Computed values

scheelite strontium tungstate, conduction electrons by PBEsol on HSE06 bands + spin-orbit coupling (remark: The conductivity mass isn't shown to be converged with the carriers' mesh of wavevectors; Along at least one direction, the mobility isn't converged; The power factor isn't converged with the carriers' mesh of wavevectors; At their thermal speed the carriers would travel less than 0.5 nm between collisions, so transport in bands, which the calculation assumes, doesn't hold) -> effective density of states (300 K) 18 ×10¹⁹ per cm³, modeled Seebeck coefficient at a carrier concentration of 1 × 10¹⁸ cm⁻³ and 300 K -610 uV/K, optical dielectric constant 3.20, static dielectric constant 9.3, ħω_max 114 meV